Simulation summary

Task: estimate the DFT-r2SCAN result for cubic CoAl7 (Fm-3m).
Answer: unit cell volume 468.6 Å³, number of formula units Z 4 and volume per atom 14.64 Å³

Q: What does DFT-r2SCAN give for hexagonal Hf3InB5 (P-6m2)?
A: The unit cell volume is 216.7 Å³ and the number of atoms in the cell is 18.

Q: What does MACE-MPA-0 (machine-learned potential) give for orthorhombic Mn4RuGe (Cmmm)?
A: The unit cell volume is 144.3 Å³ and the number of atoms in the cell is 12.

Task: estimate the WC result for monoclinic Mg2Sn2GeO8 (C2).
Answer: unit cell volume 314.8 Å³, number of formula units Z 2 and volume per atom 12.11 Å³

Q: What does DFT-r2SCAN give for tetragonal Li4Pt2PbSi (I-42d)?
A: The unit cell volume (32 atoms) is 469.4 Å³ and the volume per atom is 14.67 Å³.

Q: What does DFT-PBE give for orthorhombic ZrGe2SiO8 (Pmmm)?
A: The unit cell volume (Z = 1) is 123.0 Å³.

Q: What does AM05 give for double perovskite Sr2AlTaO6 (Fm-3m)?
A: The unit cell volume (Z = 4) is 472.1 Å³.

Q: What does DFT-r2SCAN give for RaSc2F8 (C2/m)?
A: The unit cell volume is 279.6 Å³ and the number of atoms in the cell is 22.

Task: estimate the DFT-PBE result for tetragonal NbAu (P4/mmm).
Answer: unit cell volume (2 atoms) 36.18 Å³ and volume per atom 18.09 Å³

Task: estimate the DFT-PBE result for orthorhombic Al2In2Sb3As (Cmm2).
Answer: unit cell volume 505.9 Å³ and number of formula units Z 2

Task: estimate the optPBE-vdW result for tetragonal Zn2SnSiAs4 (I-4).
Answer: unit cell volume 393.8 Å³, number of formula units Z 2 and volume per atom 24.61 Å³

Task: estimate the DFT-HSE06 result for Li2MgCl4 (Cmmm).
Answer: unit cell volume 275.3 Å³ and number of formula units Z 2

Q: What does r²SCAN+SOC give for orthorhombic LaZn2In (Pmma)?
A: The unit cell volume is 178.3 Å³ and the number of atoms in the cell is 8.

Q: What does SevenNet-l3i5 (machine-learned potential) give for BaPd2Ga (R-3m)?
A: The unit cell volume (hexagonal axes, Z = 3) is 294.2 Å³.

Task: estimate the DFT-PBE result for CaLaAlO4 (I4mm).
Answer: unit cell volume (14 atoms) 172.0 Å³ and volume per atom 12.28 Å³

Q: What does PET-MAD-S 1.6 (machine-learned potential) give for 3C-SiC (F-43m)?
A: The unit cell volume is 82.73 Å³ and the number of formula units Z is 4.